Simulation summary

compound, space group, theory, result
layered perovskite K2NiF4, -, DFT (LDA), cell volume (Z = 2) 192.3 Å³
TaMoB2, Amm2, PET-OMAD-S (machine-learned potential), unit cell volume (8 atoms) 85.00 Å³
alpha-Ti, -, DFT (LDA), unit cell volume (2 atoms) 32.18 Å³; volume per atom 16.09 Å³
ordered TaSi0.5Ge0.5, Pmmm, DFT (LDA), unit cell volume (4 atoms) 62.54 Å³
ytterbium zirconium tungsten oxide YbZrWO6, P4mm, DFT-PBEsol, unit cell volume (Z = 1) 122.3 Å³
indium bismuth telluride In2BiTe, R-3m, DFT-r2SCAN, cell volume V (hexagonal axes) 364.3 Å³; number of formula units Z 3; volume per atom 30.36 Å³
silver thallium iodide AgTlI2, I4/mcm, SevenNet-0 (machine-learned potential), unit cell volume 570.3 Å³; number of atoms in the cell 16; volume per atom 35.64 Å³
Cd4SnSe2Te3, Imm2, DFT-PBEsol, unit-cell volume 516.8 Å³; number of formula units Z 2; volume per atom 25.84 Å³
hexagonal MnPtGa, P63/mmc, SCAN, conventional cell volume 88.62 Å³; number of formula units Z 2
strontium thorium lithium sulfide Sr2ThLi2S5, C2/m, SG4, conventional cell volume (20 atoms) 448.2 Å³
ZnWO4, P21/c, DFT-r2SCAN, cell volume 133.3 Å³; number of atoms in the cell 12
Ni2GeSi, P21, PET-OMat-S (machine-learned potential), unit cell volume 98.63 Å³; number of formula units Z 2
antiperovskite Mn3SnN, Pm-3m, r2SCAN+rVV10, volume of the conventional unit cell 67.96 Å³; number of formula units Z 1
W-Mn-Ga compound WMn2Ga, Fm-3m, DFT (LDA), unit cell volume (16 atoms) 194.4 Å³; volume per atom 12.15 Å³
half-Heusler ScNiBi, -, DFT-PBE, unit cell volume 244.2 Å³; number of formula units Z 4
Hg8SeTe7, Pmm2, DFT-PBEsol, conventional cell volume 541.1 Å³; number of formula units Z 1
Cu2CdGeTe4, P1, DFT-r2SCAN, cell volume V 463.6 Å³; number of atoms in the cell 16; volume per atom 28.98 Å³
BSiSbN4, R3, DFT-HSE06, "conventional cell volume (hexagonal axes, Z = 3) 304.3 Å³"
potassium iridium hydride K2IrH5, Fmm2, DFT-r2SCAN, volume of the conventional unit cell 545.9 Å³; number of formula units Z 4; volume per atom 17.06 Å³
Cu7MgRh6O14, R-3, DFT-r2SCAN, "unit cell volume (hexagonal axes, Z = 3) 973.6 Å³"
cesium magnesium cadmium bromide Cs2MgCdBr6, P-3m1, PET-OMat-S (machine-learned potential), conventional cell volume 363.8 Å³; number of formula units Z 1
iron gallium germanide Fe6GaGe, Fm-3m, r2SCAN-L, conventional cell volume 385.3 Å³; number of atoms in the cell 32
RbLiZnF6, P312, DFT (LDA), unit cell volume 123.8 Å³; number of formula units Z 1
Sc3TaMo4O20, P-1, r2SCAN+U, cell volume V (Z = 1) 444.6 Å³